Simulation summary

Q: What does HSE06 give for the (11-20) surface of InSnSb [P63mc] (4.2 Å film)?
A: The work function is 4.28 eV.

Q: What does r2SCAN give for a (101)-oriented surface of tetragonal Zr5Si2Te [#140] (top layer Si, then Zr)?
A: The work function is 3.91 eV.

Task: estimate the MS-PBEl result for a (10-10)-oriented surface of rhombohedral BaCu4As2 [#166] (film thickness 6.0 Å).
Answer: work function 3.13 eV

Q: What does r2SCAN give for a (11-20) film of Sc4InAl (ca. 7 Å thick, outermost aluminum exchanged for gallium)?
A: The work function is 3.85 eV.

Task: estimate the r2SCAN result for a (001)-oriented surface of orthorhombic CaAu [#62].
Answer: work function 2.86 eV

Task: estimate the r2SCAN result for a (110)-oriented surface of tetragonal Mo5As4 [#87] (top layer As, then Mo).
Answer: work function 4.19 eV

Task: estimate the r2SCAN result for a (111)-oriented surface of B2 GdCd (top layer Gd, then Cd).
Answer: work function 2.62 eV

Q: What does r2SCAN give for a (01-1)-oriented surface of triclinic Mn4Al11?
A: The work function is 4.36 eV.

Task: estimate the AM05 result for the (010) surface of Ti2WCu4Al [P21/m] (8.4 Å film).
Answer: work function 3.50 eV

Task: estimate the r2SCAN result for a (031)-oriented surface of orthorhombic Nb6Si5 [#72].
Answer: work function 4.02 eV

Task: estimate the r2SCAN+rVV10 result for a (10-11)-oriented surface of hexagonal Sc2SbTe [#194] (top layer half a plane of Sb, then Te).
Answer: work function 4.25 eV

Q: What does r2SCAN give for the (10-10) surface of Ba5Cr5O14 [P-3m1]?
A: The work function is 3.32 eV.